Calculated properties

CdKSb in P4/nmm, electrons in the conduction band by r2SCAN with spin–orbit coupling (remark: The undoped crystal's own electrons and holes change the coefficient by 10 μV/K or more up to 10¹⁹ per cm³ at 300 K, up to 10²⁰ at 600 K and up to 10²⁰ at 900 K, and the second set's often at heavier doping and lower temperature too. Those values hang on the gap, and on giving electrons and holes the same relaxation time. r2SCAN usually makes a gap too narrow. HSE06 gives these bands a gap of 0.14 eV) -> Seebeck coefficient at 300 K and a carrier concentration of 1e+18 cm⁻³ -40 uV/K, Seebeck coefficient at 300 K and a carrier concentration of 1e+19 cm⁻³ -54 uV/K, Seebeck coefficient at 300 K and a carrier concentration of 1e+20 cm⁻³ -47 uV/K
PdTiGe in Pnma, electrons in the conduction band by HSE06 with spin–orbit coupling -> Seebeck coefficient at 300 K and a carrier concentration of 1e+18 cm⁻³ 5 uV/K, Seebeck coefficient at 300 K and a carrier concentration of 1e+19 cm⁻³ 0 uV/K, Seebeck coefficient at 300 K and a carrier concentration of 1e+20 cm⁻³ -35 uV/K, Seebeck coefficient at 300 K and a carrier concentration of 1e+21 cm⁻³ -28 uV/K
melilite-type MgBa2Ge2O7, hole transport by r2SCAN with spin–orbit coupling (remark: The holes are so heavy that they may hop rather than move in bands, which the calculation assumes) -> Seebeck coefficient at 300 K and a carrier concentration of 1e+18 cm⁻³ 794 uV/K, Seebeck coefficient at 300 K and a carrier concentration of 1e+19 cm⁻³ 595 uV/K, Seebeck coefficient at 300 K and a carrier concentration of 1e+20 cm⁻³ 396 uV/K, Seebeck coefficient at 300 K and a carrier concentration of 1e+21 cm⁻³ 195 uV/K
In4Te3 in Pnnm, holes by HSE06 with spin–orbit coupling -> Seebeck coefficient at 300 K and a carrier concentration of 1e+18 cm⁻³ 332 uV/K, Seebeck coefficient at 300 K and a carrier concentration of 1e+19 cm⁻³ 144 uV/K, Seebeck coefficient at 300 K and a carrier concentration of 1e+20 cm⁻³ 55 uV/K
AgGaAl4S8 in P-42m, electrons by HSE06 with spin–orbit coupling -> Seebeck coefficient at 300 K and a carrier concentration of 1e+18 cm⁻³ -412 uV/K, Seebeck coefficient at 300 K and a carrier concentration of 1e+19 cm⁻³ -228 uV/K, Seebeck coefficient at 300 K and a carrier concentration of 1e+20 cm⁻³ -129 uV/K, Seebeck coefficient at 300 K and a carrier concentration of 1e+21 cm⁻³ -57 uV/K
LiMgPdSn-type AlCoFeTi, hole transport by r2SCAN with spin–orbit coupling (remark: The undoped crystal's own electrons and holes change the coefficient by 10 μV/K or more up to 10¹⁹ per cm³ at 600 K and up to 10²⁰ at 900 K, and the second set's often at heavier doping and lower temperature too. Those values hang on the gap, and on giving electrons and holes the same relaxation time. HSE06 gives these bands a gap of 1.43 eV) -> Seebeck coefficient at 300 K and a carrier concentration of 1e+18 cm⁻³ 525 uV/K, Seebeck coefficient at 300 K and a carrier concentration of 1e+19 cm⁻³ 329 uV/K, Seebeck coefficient at 300 K and a carrier concentration of 1e+20 cm⁻³ 146 uV/K, Seebeck coefficient at 300 K and a carrier concentration of 1e+21 cm⁻³ 39 uV/K
Rb3VO8C in Cm, electrons in the conduction band by r2SCAN with spin–orbit coupling (remark: The electrons are so heavy that they may hop rather than move in bands, which the calculation assumes) -> Seebeck coefficient at 300 K and a carrier concentration of 1e+18 cm⁻³ -727 uV/K, Seebeck coefficient at 300 K and a carrier concentration of 1e+19 cm⁻³ -529 uV/K, Seebeck coefficient at 300 K and a carrier concentration of 1e+20 cm⁻³ -331 uV/K, Seebeck coefficient at 300 K and a carrier concentration of 1e+21 cm⁻³ -137 uV/K
TaNdSr2O6 in P21/c, electrons in the conduction band by HSE06 hybrid DFT -> Seebeck coefficient at 300 K and a carrier concentration of 1e+18 cm⁻³ -456 uV/K, Seebeck coefficient at 300 K and a carrier concentration of 1e+19 cm⁻³ -263 uV/K, Seebeck coefficient at 300 K and a carrier concentration of 1e+20 cm⁻³ -109 uV/K, Seebeck coefficient at 300 K and a carrier concentration of 1e+21 cm⁻³ -80 uV/K
Al5O3N3 in Pmm2, hole transport by HSE06 with spin–orbit coupling -> Seebeck coefficient at 300 K and a carrier concentration of 1e+18 cm⁻³ 728 uV/K, Seebeck coefficient at 300 K and a carrier concentration of 1e+19 cm⁻³ 529 uV/K, Seebeck coefficient at 300 K and a carrier concentration of 1e+20 cm⁻³ 329 uV/K, Seebeck coefficient at 300 K and a carrier concentration of 1e+21 cm⁻³ 119 uV/K
MgHg2Te3 in Cmc21, holes by r2SCAN with spin–orbit coupling (remark: The undoped crystal's own electrons and holes change the coefficient by 10 μV/K or more up to 10¹⁸ per cm³ at 600 K and up to 10¹⁹ at 900 K, and the second set's often at heavier doping and lower temperature too. Those values, of which some even have their sign reversed, hang on the gap, and on giving electrons and holes the same relaxation time. r2SCAN usually makes a gap too narrow. HSE06 gives these bands a gap of 0.83 eV) -> Seebeck coefficient at 300 K and a carrier concentration of 1e+18 cm⁻³ 441 uV/K, Seebeck coefficient at 300 K and a carrier concentration of 1e+19 cm⁻³ 258 uV/K, Seebeck coefficient at 300 K and a carrier concentration of 1e+20 cm⁻³ 116 uV/K, Seebeck coefficient at 300 K and a carrier concentration of 1e+21 cm⁻³ 30 uV/K
Ba2Al2O5 in Imma, holes by HSE06 with spin–orbit coupling -> Seebeck coefficient at 300 K and a carrier concentration of 1e+18 cm⁻³ 681 uV/K, Seebeck coefficient at 300 K and a carrier concentration of 1e+19 cm⁻³ 483 uV/K, Seebeck coefficient at 300 K and a carrier concentration of 1e+20 cm⁻³ 292 uV/K, Seebeck coefficient at 300 K and a carrier concentration of 1e+21 cm⁻³ 142 uV/K
anti-Ruddlesden–Popper Bi2Ca4O, electrons in the conduction band by HSE06 with spin–orbit coupling -> Seebeck coefficient at 300 K and a carrier concentration of 1e+18 cm⁻³ -335 uV/K, Seebeck coefficient at 300 K and a carrier concentration of 1e+19 cm⁻³ -154 uV/K, Seebeck coefficient at 300 K and a carrier concentration of 1e+20 cm⁻³ -49 uV/K
Al2HgSe4 in Fd-3m, electrons in the conduction band by r2SCAN with spin–orbit coupling -> Seebeck coefficient at 300 K and a carrier concentration of 1e+18 cm⁻³ -167 uV/K, Seebeck coefficient at 300 K and a carrier concentration of 1e+19 cm⁻³ -52 uV/K
Al2AuAgO4 in P-6m2, electrons in the conduction band by r2SCAN with spin–orbit coupling (remark: The undoped crystal's own electrons and holes change the coefficient by 10 μV/K or more up to 10¹⁸ per cm³ at 600 K and up to 10¹⁹ at 900 K, and the second set's often at heavier doping and lower temperature too. Those values hang on the gap, and on giving electrons and holes the same relaxation time. r2SCAN usually makes a gap too narrow. HSE06 gives these bands a gap of 1.36 eV) -> Seebeck coefficient at 300 K and a carrier concentration of 1e+18 cm⁻³ -454 uV/K, Seebeck coefficient at 300 K and a carrier concentration of 1e+19 cm⁻³ -261 uV/K, Seebeck coefficient at 300 K and a carrier concentration of 1e+20 cm⁻³ -99 uV/K
C10H12CdN4O4 in P-1, holes by r2SCAN with spin–orbit coupling (remark: The holes are so heavy that they may hop rather than move in bands, which the calculation assumes) -> Seebeck coefficient at 300 K and a carrier concentration of 1e+18 cm⁻³ 750 uV/K, Seebeck coefficient at 300 K and a carrier concentration of 1e+19 cm⁻³ 552 uV/K, Seebeck coefficient at 300 K and a carrier concentration of 1e+20 cm⁻³ 353 uV/K, Seebeck coefficient at 300 K and a carrier concentration of 1e+21 cm⁻³ 149 uV/K
ordered Hf0.875Zr0.125O2 in P-1, electrons in the conduction band by r2SCAN with spin–orbit coupling -> Seebeck coefficient at 300 K and a carrier concentration of 1e+18 cm⁻³ -590 uV/K, Seebeck coefficient at 300 K and a carrier concentration of 1e+19 cm⁻³ -393 uV/K, Seebeck coefficient at 300 K and a carrier concentration of 1e+20 cm⁻³ -205 uV/K, Seebeck coefficient at 300 K and a carrier concentration of 1e+21 cm⁻³ -55 uV/K
K3HoV2O8 in P-3m1, electrons by HSE06 hybrid DFT -> Seebeck coefficient at 300 K and a carrier concentration of 1e+18 cm⁻³ -611 uV/K, Seebeck coefficient at 300 K and a carrier concentration of 1e+19 cm⁻³ -414 uV/K, Seebeck coefficient at 300 K and a carrier concentration of 1e+20 cm⁻³ -223 uV/K, Seebeck coefficient at 300 K and a carrier concentration of 1e+21 cm⁻³ -78 uV/K
Nb2Mg2O7 in C2/m, electrons in the conduction band by r2SCAN with spin–orbit coupling -> Seebeck coefficient at 300 K and a carrier concentration of 1e+18 cm⁻³ -607 uV/K, Seebeck coefficient at 300 K and a carrier concentration of 1e+19 cm⁻³ -409 uV/K, Seebeck coefficient at 300 K and a carrier concentration of 1e+20 cm⁻³ -219 uV/K, Seebeck coefficient at 300 K and a carrier concentration of 1e+21 cm⁻³ -72 uV/K
Sc4Au3LaO12 in Im-3, hole transport by r2SCAN with spin–orbit coupling -> Seebeck coefficient at 300 K and a carrier concentration of 1e+18 cm⁻³ 755 uV/K, Seebeck coefficient at 300 K and a carrier concentration of 1e+19 cm⁻³ 557 uV/K, Seebeck coefficient at 300 K and a carrier concentration of 1e+20 cm⁻³ 358 uV/K, Seebeck coefficient at 300 K and a carrier concentration of 1e+21 cm⁻³ 158 uV/K
teepleite (Na2BO4H4Cl), electrons in the conduction band by r2SCAN with spin–orbit coupling -> Seebeck coefficient at 300 K and a carrier concentration of 1e+18 cm⁻³ -403 uV/K, Seebeck coefficient at 300 K and a carrier concentration of 1e+19 cm⁻³ -212 uV/K, Seebeck coefficient at 300 K and a carrier concentration of 1e+20 cm⁻³ -68 uV/K
ordered Mg0.5Zn0.5Se in P-4m2, electrons in the conduction band by r2SCAN with spin–orbit coupling -> Seebeck coefficient at 300 K and a carrier concentration of 1e+18 cm⁻³ -271 uV/K, Seebeck coefficient at 300 K and a carrier concentration of 1e+19 cm⁻³ -105 uV/K, Seebeck coefficient at 300 K and a carrier concentration of 1e+20 cm⁻³ -27 uV/K
Ruddlesden-Popper Al2Sm2SrO7, electrons in the conduction band by HSE06 hybrid DFT -> Seebeck coefficient at 300 K and a carrier concentration of 1e+18 cm⁻³ -423 uV/K, Seebeck coefficient at 300 K and a carrier concentration of 1e+19 cm⁻³ -231 uV/K, Seebeck coefficient at 300 K and a carrier concentration of 1e+20 cm⁻³ -79 uV/K, Seebeck coefficient at 300 K and a carrier concentration of 1e+21 cm⁻³ -18 uV/K
low-temperature argyrodite Li6AsS5I, hole transport by r2SCAN with spin–orbit coupling -> Seebeck coefficient at 300 K and a carrier concentration of 1e+18 cm⁻³ 586 uV/K, Seebeck coefficient at 300 K and a carrier concentration of 1e+19 cm⁻³ 390 uV/K, Seebeck coefficient at 300 K and a carrier concentration of 1e+20 cm⁻³ 209 uV/K
ordered CaZr0.5Ti0.5O3 in P21/c, electrons in the conduction band by HSE06 with spin–orbit coupling -> Seebeck coefficient at 300 K and a carrier concentration of 1e+18 cm⁻³ -536 uV/K, Seebeck coefficient at 300 K and a carrier concentration of 1e+19 cm⁻³ -345 uV/K, Seebeck coefficient at 300 K and a carrier concentration of 1e+20 cm⁻³ -200 uV/K, Seebeck coefficient at 300 K and a carrier concentration of 1e+21 cm⁻³ -105 uV/K
CuAgS in Pnma, electrons in the conduction band by r2SCAN with spin–orbit coupling (remark: The undoped crystal's own electrons and holes change the coefficient by 10 μV/K or more up to 10¹⁸ per cm³ at 600 K and up to 10¹⁹ at 900 K, and the second set's often at heavier doping and lower temperature too. Those values hang on the gap, and on giving electrons and holes the same relaxation time. r2SCAN usually makes a gap too narrow) -> Seebeck coefficient at 300 K and a carrier concentration of 1e+18 cm⁻³ -560 uV/K, Seebeck coefficient at 300 K and a carrier concentration of 1e+19 cm⁻³ -364 uV/K, Seebeck coefficient at 300 K and a carrier concentration of 1e+20 cm⁻³ -188 uV/K, Seebeck coefficient at 300 K and a carrier concentration of 1e+21 cm⁻³ -79 uV/K
SnO in Pmn21, hole transport by HSE06 with spin–orbit coupling -> Seebeck coefficient at 300 K and a carrier concentration of 1e+18 cm⁻³ 547 uV/K, Seebeck coefficient at 300 K and a carrier concentration of 1e+19 cm⁻³ 350 uV/K, Seebeck coefficient at 300 K and a carrier concentration of 1e+20 cm⁻³ 160 uV/K, Seebeck coefficient at 300 K and a carrier concentration of 1e+21 cm⁻³ 41 uV/K
PrBa2SbO6 in Fm-3m, hole transport by r2SCAN with spin–orbit coupling -> Seebeck coefficient at 300 K and a carrier concentration of 1e+18 cm⁻³ 761 uV/K, Seebeck coefficient at 300 K and a carrier concentration of 1e+19 cm⁻³ 563 uV/K, Seebeck coefficient at 300 K and a carrier concentration of 1e+20 cm⁻³ 366 uV/K, Seebeck coefficient at 300 K and a carrier concentration of 1e+21 cm⁻³ 177 uV/K
3R-MoTe2, electrons in the conduction band by HSE06 with spin–orbit coupling -> Seebeck coefficient at 300 K and a carrier concentration of 1e+18 cm⁻³ -566 uV/K, Seebeck coefficient at 300 K and a carrier concentration of 1e+19 cm⁻³ -375 uV/K, Seebeck coefficient at 300 K and a carrier concentration of 1e+20 cm⁻³ -211 uV/K, Seebeck coefficient at 300 K and a carrier concentration of 1e+21 cm⁻³ -75 uV/K
IrScSi in Pnma, electrons in the conduction band by r2SCAN with spin–orbit coupling (remark: The undoped crystal's own electrons and holes change the coefficient by 10 μV/K or more up to 10²¹ per cm³ at 300 K, up to 10²¹ at 600 K and up to 10²¹ at 900 K, and the second set's often at heavier doping and lower temperature too. Those values hang on the overlap, and on giving electrons and holes the same relaxation time. HSE06 gives these bands no gap) -> Seebeck coefficient at 300 K and a carrier concentration of 1e+18 cm⁻³ -7 uV/K, Seebeck coefficient at 300 K and a carrier concentration of 1e+19 cm⁻³ -7 uV/K, Seebeck coefficient at 300 K and a carrier concentration of 1e+20 cm⁻³ -7 uV/K, Seebeck coefficient at 300 K and a carrier concentration of 1e+21 cm⁻³ -9 uV/K
LaRbO2 in R-3m, electrons in the conduction band by r2SCAN with spin–orbit coupling -> Seebeck coefficient at 300 K and a carrier concentration of 1e+18 cm⁻³ -548 uV/K, Seebeck coefficient at 300 K and a carrier concentration of 1e+19 cm⁻³ -351 uV/K, Seebeck coefficient at 300 K and a carrier concentration of 1e+20 cm⁻³ -167 uV/K, Seebeck coefficient at 300 K and a carrier concentration of 1e+21 cm⁻³ -46 uV/K
CuZn2AlSe4 in I-42m, electrons by r2SCAN with spin–orbit coupling -> Seebeck coefficient at 300 K and a carrier concentration of 1e+18 cm⁻³ -245 uV/K, Seebeck coefficient at 300 K and a carrier concentration of 1e+19 cm⁻³ -89 uV/K, Seebeck coefficient at 300 K and a carrier concentration of 1e+20 cm⁻³ -24 uV/K
BiAs3S6 in P21/m, electrons in the conduction band by HSE06 with spin–orbit coupling -> Seebeck coefficient at 300 K and a carrier concentration of 1e+18 cm⁻³ -494 uV/K, Seebeck coefficient at 300 K and a carrier concentration of 1e+19 cm⁻³ -298 uV/K, Seebeck coefficient at 300 K and a carrier concentration of 1e+20 cm⁻³ -115 uV/K, Seebeck coefficient at 300 K and a carrier concentration of 1e+21 cm⁻³ -34 uV/K